First-principles data

compound	space group	functional	remark	result
InGaAlAs3	C222_1	PET-OMAD-S+D3(BJ) (machine-learned potential)	-	cell volume 569.4 Å³; number of formula units Z 4; volume per atom 23.72 Å³
AgZnAsO4	I-4	PBEsol	-	cell volume 203.2 Å³; number of formula units Z 2; volume per atom 14.51 Å³
ZrMnAl	Amm2	r²SCAN+rVV10	-	cell volume (Z = 8) 411.1 Å³; volume per atom 17.13 Å³
SrSc4Ni5	P4/mmm	MACE-MPA-0 (machine-learned potential)	-	cell volume 173.9 Å³; number of formula units Z 1
SnSiO4	Cmmm	PBE	-	cell volume 123.4 Å³; number of formula units Z 2; volume per atom 10.29 Å³
CdGeTeO6	P312	r²SCAN+rVV10	-	cell volume 106.4 Å³; number of atoms in the cell 9
La2ScRuO6	P4/mmm	MACE-MPA-0 (machine-learned potential)	-	cell volume (Z = 1) 130.5 Å³
TiMo3CN3	P3m1	SevenNet-0 (machine-learned potential)	-	cell volume (16 atoms) 164.5 Å³
TiAu4Zn3	P4/mmm	optB86b-vdW	-	cell volume (Z = 1) 128.9 Å³
C2CdN2Se2	P21/c	vdW-DF3-opt2	-	cell volume 281.4 Å³; number of atoms in the cell 14
WC-type OsB	-	r2SCAN	-	cell volume (Z = 1) 20.64 Å³
PtB	Pnma	PBEsol	-	cell volume (8 atoms) 90.90 Å³
Cd3Nb2O8	C2/m	r2SCAN	-	cell volume (Z = 2) 372.4 Å³; volume per atom 14.32 Å³
Ta3Nb8	C2/m	PET-OMat-S (machine-learned potential)	-	cell volume (Z = 2) 402.4 Å³
BaSn2Te3	P-3m1	HSE06	-	cell volume 216.1 Å³; number of atoms in the cell 6
SrCa4Bi2O2	Pmm2	r2SCAN	-	cell volume (Z = 1) 227.1 Å³
Pd8AuZn2	C2/m	SevenNet-l3i5 (machine-learned potential)	-	cell volume 339.3 Å³; number of formula units Z 2
Ca4CdTe5	I4/mmm	PET-OMAD-S (machine-learned potential)	-	cell volume (20 atoms) 608.1 Å³
Mg4RhZn	P4/mmm	r²SCAN+SOC	-	cell volume (6 atoms) 106.7 Å³; volume per atom 17.79 Å³
NbAl4	R-3m	AM05	-	cell volume (hexagonal axes) 249.8 Å³; number of formula units Z 3
ScAl2SiNO	R-3m	MACE-MPA-0 (machine-learned potential)	doubtful: it relaxed to a cell whose proportions differ from the given one's by over 8%	cell volume (hexagonal axes, 36 atoms) 500.3 Å³
Ni2PtAg3Bi6	R-3	HSE06	-	cell volume (hexagonal axes) 835.4 Å³; number of formula units Z 3; volume per atom 23.20 Å³
RbCsPtC2	P3m1	r2SCAN	-	cell volume (Z = 1) 139.8 Å³
SnSiC2	P-4m2	vdW-DF-cx	-	cell volume 52.90 Å³; number of formula units Z 1
Y3LuO6	R3	PBE	-	cell volume (hexagonal axes) 434.8 Å³; number of atoms in the cell 30
Li6Cu8Zn15	R-3m	r2SCAN	-	cell volume (hexagonal axes) 1108 Å³; number of atoms in the cell 87
MgBeSi2As4	I-4	r²SCAN+rVV10	-	cell volume (16 atoms) 335.8 Å³
AgCu2AlO4	I-42m	r2SCAN	-	cell volume 179.5 Å³; number of formula units Z 2; volume per atom 11.22 Å³
SrRhCoAs2	I-4m2	PBEsol	-	cell volume (Z = 2) 184.0 Å³
Ta3W2	I4/mmm	r²SCAN+rVV10	-	cell volume 169.1 Å³; number of atoms in the cell 10
PbSi7C4Ge4	P3m1	PBEsol	-	cell volume (16 atoms) 260.5 Å³
rock-salt InAs	Fm-3m	HISS	-	cell volume 180.1 Å³; number of atoms in the cell 8